Calculations on NiAs-type magnesium monosulfide (P6_3/mmc, #194) with derived from diffusion Monte Carlo on cohesion (with LDA's fixed nodes) and from the RPA on formation and cohesion (on r2SCAN's orbitals) yield a RPA underestimation of the cohesive energy of 0.12 eV/atom.